{"formula": "HgNpGeI6", "sg": "P312", "xc": "r²SCAN+rVV10", "in-plane (ab) electron effective mass [m₀]": 17, "conduction-band effective mass along c [m₀]": 20}
{"formula": "black P", "sg": "Cmce", "case": "at 300 K", "xc": "r²SCAN+rVV10", "median phonon mean free path for heat conduction [nm]": 100, "median v_g (heat carriers) [km/s]": 3.4, "median relaxation time of heat-carrying phonons [ps]": 23}
{"formula": "Hf4Co4Ge7", "sg": "I4/mmm, #139", "xc": "r²SCAN", "calculated electronic band gap [eV]": 0.00}
{"formula": "K2MgBeP2", "sg": "Ibam, #72", "xc": "HSE", "calculated electronic band gap [eV]": 2.40}
{"formula": "In2Al4P5Sb", "sg": "P3m1, #156", "case": "under biaxial strain of +1% in the (10-10) plane", "xc": "r²SCAN", "strain energy [meV per atom]": 2.184, "mean in-plane stress σ_∥ (positive = tensile) [GPa]": 1.484}
{"formula": "yttrium tantalate (010)/titanium nitride (001) interface", "xc": "r²SCAN+rVV10", "equilibrium interface separation d_eq [angstrom]": 2.17}
{"formula": "TiNiRhIn", "sg": "F-43m, #216", "xc": "r²SCAN", "wavelength of the dip in reflectivity [nm]": 560, "R at the reflectance dip [%]": 43}
{"formula": "NaBaSrO6I", "sg": "F-43m", "xc": "HSE", "remark": "doubtful: it includes the strain energy of another functional's geometry", "ΔH_mix relative to NaBa2O6I (Fm-3m) and NaSr2O6I (Fm-3m) [meV per atom]": 6.228}